Calculated properties

crystal; space group; method; result
Nb7Ru; Im-3m; r2SCAN; "unit cell volume 276.4 Å³; number of atoms in the cell 16; volume per atom 17.28 Å³"
Sr2Ag2S2Se; #12; r2SCAN; unit cell volume (Z = 2) 355.6 Å³
Pb2ZrHfO6; #99; SevenNet-l3i5 (machine-learned potential); "unit cell volume 148.6 Å³; number of formula units Z 1; volume per atom 14.86 Å³"
Li2GaAlGe2; #216; PBE; "unit cell volume 1763 Å³; number of formula units Z 16"
2H-TaS2; P63/mmc; HSE06+D3(BJ); "conventional cell volume (Z = 2) 107.9 Å³; volume per atom 17.98 Å³"
Al2GaP3; #9; PBEsol; "unit-cell volume 488.4 Å³; number of formula units Z 4; volume per atom 20.35 Å³"
SnPbHgO2Cl2; Cm; r2SCAN; "conventional cell volume (14 atoms) 307.4 Å³; volume per atom 21.96 Å³"
MnInO(AsO4); #14; r²SCAN+U+rVV10; "unit cell volume 383.0 Å³; number of formula units Z 4"